1. Co₂Cu₃Mo₃ (R32): r²SCAN+rVV10 (remark: doubtful: a missing or small moment may come from starting with too little spin, or none) conventional cell volume (hexagonal axes, 24 atoms) 309.2 Å³
2. hcp gallium: r2SCAN unit-cell volume (2 atoms) 35.85 Å³
3. Cu₂MgSn (P4/mmm): PBEsol conventional cell volume 63.77 Å³, number of atoms in the cell 4, volume per atom 15.94 Å³
4. GaIn₂S₄ (P2₁/m): BEEF-vdW unit cell volume (14 atoms) 321.6 Å³